Simulation summary

Compound	Space group	Method	Remark	E_form [eV/atom]	expt.
W3Sr5O14	Cc, #9	DFT-r2SCAN	-	-2.9	-
La2NpO6	C2/m	DFT-HSE06	-	-3.3	-
Pt2TaB	P6_3/mmc, #194	DFT-r2SCAN	-	-0.3	-
GdRh2Si2	I4/mmm	revPBE+D3	-	-1.2	-
Ta2TeSe2	C2/m	r2SCAN+rVV10	-	-0.7	-
NiLuC2	Cm, #8	DFT-r2SCAN	-	-0.4	-
TiV2O6	Cm	r2SCAN+U	-	-2.7	-
Ir2CeGe2	P4/nmm, #129	DFT-r2SCAN	-	-0.9	-
AuHgTe2	R-3m, #166	r2SCAN+rVV10	-	0.0	-
Zn2IrMn	I4/mmm, #139	DFT-r2SCAN	-	-0.3	-
Cu4ScY5	P4/mmm, #123	DFT-r2SCAN	-	-0.2	-
GaNa4I5	C2/m, #12	rev-vdW-DF2	-	-1.4	-
β-ZnCePO	-	DFT-r2SCAN	-	-2.0	-
MgCd3S2Se2	R3m, #160	DFT (LDA)	-	-0.8	-
bowieite (rhodium sesquisulfide)	-	DFT-HSE06	-	-0.7	formation enthalpy = -262.8 kJ/mol, or -0.5447 eV/atom (298 K)
Cd5SSe3Te	Imm2	SG4	-	-0.5	-
Hg3HfS2Cl6	P21/c	r2SCAN+rVV10	-	-1.3	-
Tl2KBS3	P2_1/m, #11	r2SCAN+rVV10	-	-0.8	-
TiCa6O8	Fm-3m, #225	r2SCAN+U	-	-3.3	-
RhAuRb2F6	Fm-3m, #225	BLYP	doubtful: it includes the strain energy of another functional's geometry	-2.0	-
Hf2BiNaO6	Pmn2_1, #31	DFT-HSE06	-	-2.7	-
TaNi3CoGe	P3m1, #156	DFT-r2SCAN	doubtful: it includes the strain energy of another functional's geometry	-0.2	-
Rh3MoTi4	P4/mmm, #123	RPA@r2SCAN	-	-0.6	-
Au6AgBa2	Amm2, #38	DFT-r2SCAN	-	-0.5	-